hybrid DFT (HSE06) predicts that hexagonal MnTe in P6_3/mmc has a calculated bandgap energy of 1.27 eV. In experiments on MnTe (NiAs type, P63/mmc), the band gap is 1.27 eV. DFT (r2SCAN) gives tetragonal InTh2 in I4/mcm a calculated bandgap energy of 0.00 eV.